Calculated properties

formula & space group & case & theory & remark & result \\
\hline
K$_2$Na$_4$Be$_2$O$_5$ & No. 136 & - & DFT-HSE06 & - & calculated minimum direct energy gap 4.20 eV; calculated E$_g$ (with SOC) 4.14 eV \\
Cr2NbTe6 & P-31m & - & SCAN+rVV10 & not the ground state & net spin moment 0.6 μB/atom \\
Mo$_2$Co & No. 140 & - & DFT-r2SCAN & - & crystallographic density D$_x$ 9.99 g/cc; formation energy ΔE$_{cp}$ relative to the most competing phases 126 meV per atom; atomization energy per atom 5.20 eV/atom; DOS at the Fermi level 0.91 per eV per atom \\
Co2ZnB & C2/m & - & DFT-r2SCAN & - & stiffness coefficient c$_{11}$ 348 GPa; stiffness coefficient c$_{12}$ 137 GPa; stiffness coefficient c$_{13}$ 130 GPa; stiffness coefficient c$_{22}$ 293 GPa; stiffness coefficient c$_{23}$ 129 GPa; stiffness coefficient c$_{33}$ 290 GPa \\
Ba$_4$Pm$_2$Cu$_5$TaO$_{14}$ & No. 127 & - & DFT-r2SCAN & - & formation energy from the elements -2.4 eV/atom \\
TiFeAs & No. 129 & - & DFT-r2SCAN & - & compression modulus 149 GPa \\
NaAgAl$_2$O$_4$ & No. 4 & - & r²SCAN+rVV10 & - & volume 12 Å3/atom \\
CuAs$_2$O$_6$ & No. 136 & - & r²SCAN+U & - & largest sphere-integrated spin magnetisation 0.76 μ_B; energy of the lowest competing magnetic order relative to the lowest altermagnetic order -22 meV per magnetic atom \\
Ra$_2$SrSe$_3$ & No. 164 & - & r²SCAN+rVV10 & - & hull distance 22 meV per atom; atomization energy per atom 4.51 eV/atom; crystallographic density D$_x$ 5.93 g/cc; SOC-corrected formation energy -2.276 eV/atom \\
Ag3B5O9 & P212121 & - & DFT-r2SCAN & - & average QTAIM atomic volume of Ag 18.7 Å^3; average QTAIM atomic volume of B 1.3 Å^3; average QTAIM atomic volume of O 12.5 Å^3 \\
Hf$_5$TaRu$_6$ & No. 71 & - & DFT-r2SCAN & - & d$_{NN}$(Ta–Ru) 2.75 Å; d$_{NN}$(Hf–Ru) 2.76 Å \\
YSe$_2$ & No. 14 & conduction electrons & r²SCAN+SOC & The undoped crystal's own electrons and holes change the coefficient by 10 μV/K or more up to 10¹⁸ per cm³ at 300 K, up to 10¹⁹ at 600 K and up to 10²⁰ at 900 K, and the second set's often at heavier doping and lower temperature too. Those values, of which some even have their sign reversed, hang on the gap, and on giving electrons and holes the same relaxation time. r2SCAN usually makes a gap too narrow. HSE06 gives these bands a gap of 0.54 eV & Seebeck coefficient at 600 K and a carrier concentration of 1e+18 cm⁻³ 183 μV K⁻¹; Seebeck coefficient at 600 K and a carrier concentration of 1e+19 cm⁻³ -123 μV K⁻¹; Seebeck coefficient at 600 K and a carrier concentration of 1e+20 cm⁻³ -97 μV K⁻¹ \\